r2SCAN+rVV10 run on C7H5Cl2N3 (space group P-1) finished: electron effective mass in a direction tilted 2 degrees from the a axis = 3.1 m0, electron effective mass me* (14° off the b-axis) = 38 m0, conduction-band effective mass at 13° from the normal to the (001) plane = 48 m0
r2SCAN+U run on orthorhombic lanthanum titanium trioxide (space group Pnma) finished: electron effective mass along the a axis = 1.3 m0, electron effective mass along c = 1.4 m0, effective mass of electrons along the crystallographic b axis = 4.2 m0
r²SCAN run on LiNiPaSe3 (space group P2_1/m) finished: effective mass of electrons along the crystallographic b axis = 7.9 m0, electron effective mass in a direction tilted 2 degrees from the a axis = 24 m0
r2SCAN+rVV10 run on CsCeVS4 (space group P2_1/m) finished: electron effective mass along the a axis = 6.6 m0, effective mass of electrons along the crystallographic b axis = 6.7 m0
r²SCAN run on Ca2TeO5 (space group C2/c) finished: effective electron mass at 20° to the [10−1] direction = 0.50 m0, effective mass of electrons along the crystallographic b axis = 0.58 m0, effective electron mass at 2° to the [101] direction = 0.68 m0
r²SCAN run on phenakite-type lithium orthomolybdate finished: ab-plane effective electron mass = 40 m0, electron effective mass along c = 34 m0
r2SCAN+rVV10 run on Sn(SCN)2 (tin dithiocyanate) (space group P-1) finished: effective electron mass at 16° to the [011] direction = 0.74 m0, effective electron mass at 17° to the [01−1] direction = 1.9 m0, electron effective mass in a direction tilted 3 degrees from the a axis = 5.7 m0
r²SCAN run on Ba2Gd2O5 (space group P4mm) finished: ab-plane effective electron mass = 0.99 m0, electron effective mass along c = 0.54 m0
r2SCAN+rVV10 run on Rb3K4AgCl8 (space group C2/m) finished: effective mass of electrons at an angle of 7° to the crystallographic c axis = 0.49 m0, effective mass of electrons along the crystallographic b axis = 0.50 m0, effective mass of electrons at an angle of 7° to the normal of the (100) plane = 0.56 m0
r2SCAN+rVV10 run on Rb4CuAuP2 (space group C2/m) finished: effective mass of electrons at an angle of 7° to the crystallographic c axis = 0.24 m0, effective mass of electrons along the crystallographic b axis = 0.60 m0, effective mass of electrons at an angle of 7° to the normal of the (100) plane = 0.65 m0
r²SCAN run on YAs3O9 (space group Cc) finished: effective electron mass at 4° to the [10−1] direction = 0.60 m0, effective mass of electrons along the crystallographic b axis = 0.63 m0, effective electron mass at 20° to the [101] direction = 0.74 m0
r2SCAN+U run on CsUNb2O8 (space group P-3m1) finished: ab-plane effective electron mass = 1.2 m0
r2SCAN+rVV10 run on KLiGeCl4 (space group P21/m) finished: electron effective mass along the a axis = 0.29 m0, effective mass of electrons along the crystallographic b axis = 13 m0
r²SCAN run on NaLiTb2Se4 (space group Imma) finished: effective mass of electrons along the crystallographic b axis = 0.46 m0, electron effective mass along the a axis = 0.47 m0, electron effective mass along c = 0.47 m0
r²SCAN run on K2CuMnS4 (space group Fddd) finished: effective mass of electrons along the crystallographic b axis = 0.56 m0, electron effective mass along c = 1.3 m0, electron effective mass along the a axis = 3.0 m0
r2SCAN+rVV10 run on C6H12Cl6N8O2P6 (space group P-1) finished: effective electron mass at 16° to the [111] direction = 2.5 m0, effective electron mass at 15° to the [1−11] direction = 5.4 m0, effective electron mass at 16° to the [11−1] direction = 22 m0
r2SCAN+rVV10 run on BaU2Te5 (space group I4/mcm) finished: ab-plane effective electron mass = 3.1 m0
r²SCAN run on NaCdVO4 (space group Cmcm) finished: electron effective mass along c = 1.9 m0, effective mass of electrons along the crystallographic b axis = 5.9 m0, electron effective mass along the a axis = 7.2 m0
r2SCAN+rVV10 run on K2TlNpS4 (space group P2/m) finished: effective mass of electrons along the crystallographic b axis = 1.5 m0
r²SCAN run on Li2B2Se5 (space group C2/c) finished: conduction-band effective mass at 15° from the normal to the (001) plane = 0.51 m0, effective mass of electrons along the crystallographic b axis = 0.76 m0, electron effective mass in a direction tilted 15 degrees from the a axis = 2.6 m0
r2SCAN+rVV10 run on Rb2NpPuBr8 (space group P-1) finished: electron effective mass along c = 32 m0
r2SCAN+rVV10 run on Si6O7Cl10 (space group P2_1/m) finished: effective mass of electrons at an angle of 10° to the normal of the (100) plane = 0.47 m0, effective mass of electrons along the crystallographic b axis = 0.54 m0, effective mass of electrons at an angle of 10° to the crystallographic c axis = 0.63 m0
r2SCAN+rVV10 run on MgTcBr6 (space group P-31m) finished: ab-plane effective electron mass = 7.6 m0, electron effective mass along c = 6.6 m0
r2SCAN+rVV10 run on C13H14N4O5 (space group P-1) finished: effective mass of electrons along the crystallographic b axis = 4.8 m0